{"formula": "YAl7N8", "sg": "Cm", "case": "Ca on Al's site", "xc": "the study of a defect in HSE06 (with r²SCAN's lattice and size correction)", "defect acceptor ionization energy E_A − E_V calculated with HSE06 [eV]": 0.74, "HSE06 ionization energy of the deepest defect level, measured from the nearer band edge [eV]": 0.74}